DFT results

## D019 TiAl<sub>3</sub>
r2SCAN results
bulk modulus B: 114 GPa
experiment: TiAl3 (tI8, I4/mmm): bulk modulus = 105.6 GPa (polycrystal, average of single-crystal constants)

## Sc<sub>2</sub>Au<sub>4</sub>ZnAl in R-3m, No. 166
r2SCAN results
bulk modulus B: 124 GPa